First-principles data

## BaMg3TiN4 (Cm), Dy on Ba's site
r²SCAN with HSE06 band edges results
remark: further charges may be stable
N$_{unpaired}$ (excluding 4f, q = +1): 0.00
N$_{unpaired}$ (excluding 4f, q = 0): 1

## Sn$_{2}$Pd$_{8}$Sb (Immm)
DFT (r2SCAN) results
Fermi-level density of states g(E$_{F}$) in the presence of SOC: 0.39 per eV per atom

## (01$\bar{1}$)-oriented MoBa$_{2}$O$_{5}$ surface (P1), O (out of BaO) termination above O, MoO, Ba (out of BaO) and O, from the bulk band edges
DFT (r2SCAN) results
surface ionisation energy: 5.22 eV

## NiIn5 (Pmma)
DFT (r2SCAN) results
nearest-neighbour bond length d(Ni–In): 2.59 angstrom

## SnMg$_{2}$SiN$_{4}$ (I$\bar{4}$2m), -4.5% [100] uniaxial strain
DFT (r2SCAN) results
atomic volume: 11.9 Å3/atom

## Ta$_{4}$CN$_{3}$ (P$\bar{6}$m2)
DFT (r2SCAN) results
atomic volume: 10.9 Å3/atom

## beta-UNiO$_{4}$
r²SCAN+U shifted to the HSE06 gap results
long-wavelength limit of the optical refractive index n$_{∞}$: 2.27
ε$_{inf}$: 5.16
real part of the complex refractive index at 589 nm: 2.37
long-wavelength birefringence: 0.221
Δn at 589 nm: 0.249
ν$_{d}$: 18

## MnScCsI$_{6}$ (P312), +1.5% isotropic strain within the (0001) plane
DFT-LDA results
calculated band-gap energy: 1.55 eV

## Cd$_{5}$TeSe$_{4}$ (P3m1)
DFT (r2SCAN) results
bulk modulus: 48 GPa

## La$_{2}$OS$_{2}$ (Pnma), temperature: 600 K
DFT (r2SCAN) results
phononic part of the thermal conductivity for heat flow along the crystallographic a axis: 0.85 W/mK
lattice contribution to the b-axis thermal conductivity: 2.5 W/mK
lattice thermal conductivity along [001]: 1.4 W/mK

## Hg$_{2}$Rb$_{5}$F$_{12}$ (C2/m)
DFT (r2SCAN) results
shortest F–F distance: 1.96 angstrom
nearest-neighbour bond length d(Hg–F): 2.09 angstrom
nearest-neighbour bond length d(Rb–F): 2.62 angstrom

## Fr2NiBr5 (I4mm)
r²SCAN+U+rVV10 results
magnetization: 0.039 T